Calculated properties

formula & symmetry & theory & plasma energy of the conductivity under 0.5 eV by DMFT [eV] \\
\hline
MnFeCo6 & Amm2 & r²SCAN+DMFT at 600 K with a fixed double counting, paramagnetic, from the conductivity under 0.5 eV & 5.40 \\